r²SCAN with HSE06's shift predicts that glassy 30.2In$_2$O$_3$·24.8Ga$_2$O$_3$·45SnO$_2$ (remark: a learned potential made the glass) has a refractive index at 633 nm of 2.057. HSE06 predicts that AgCuHgSnS4 [I-4] has an energy of formation of -0.37 eV per atom. HSE06 gives gold ruthenium fluoride (Au₂RuF₈) [P1̄, No. 2] a calculated band gap of 0.39 eV. r2SCAN gives MgZr$_2$N$_3$ [P$\bar{3}$m1] a calculated band gap of 0.00 eV.